Calculated properties

At the r2SCAN meta-GGA level, La2Ta3O8S2 [Pnnm] shows a gap slope with pressure of -0.1 meV/GPa, a theoretical gap slope with log volume of 0.01 eV, a theoretical least direct gap slope with log volume of -0.17 eV and a hydrostatic bulk modulus of 145 GPa.
According to r2SCAN meta-GGA, CeCu2Si2 [I4/mmm] has a log moment slope with log volume of 1.23 and a hydrostatic bulk modulus of 113 GPa. Measurements on it find a bulk modulus of 125 GPa.